Simulation summary

LiV7O16 (space group Pm, no. 6); r2SCAN+U; unit-cell volume (24 atoms): 273.1 Å³
NaTlFe2O6 (space group R3, no. 146); r2SCAN+U; unit cell volume (hexagonal axes, Z = 3): 320.1 Å³
ordered YSc0.5In0.5N2 (space group R-3m, no. 166); PBE; cell volume (hexagonal axes, 24 atoms): 325.2 Å³
TiRhPtAu (space group Pmmm, no. 47); HSE06; unit cell volume: 60.14 Å³; number of atoms in the cell: 4; volume per atom: 15.04 Å³
AgZn4 (space group C2/m, no. 12); PBEsol; unit cell volume: 145.3 Å³; number of atoms in the cell: 10
ordered Sn0.125Ge0.125Si0.75 (space group P-42m, no. 111); PBE; unit cell volume (8 atoms): 180.0 Å³; volume per atom: 22.50 Å³
BiCd2O2(AsO4) (space group Cmc2_1, no. 36); r²SCAN; unit cell volume (40 atoms): 566.0 Å³; volume per atom: 14.15 Å³
TiNbW2N4 (space group Amm2); r²SCAN; volume of the unit cell (Z = 2): 162.4 Å³; volume per atom: 10.15 Å³
AuCu3-type YbIn3; AM05; unit cell volume (4 atoms): 94.68 Å³
BaGaGeH (space group P3m1, no. 156); MACE-MPA-0 (machine-learned potential); unit cell volume: 86.56 Å³; number of formula units Z: 1
Sr2ZnReO6 (space group I4/m, no. 87); r²SCAN; unit cell volume: 248.0 Å³; number of atoms in the cell: 20
Sr3LaSi8 (space group R32); RPBE; cell volume (hexagonal axes): 863.1 Å³; number of formula units Z: 3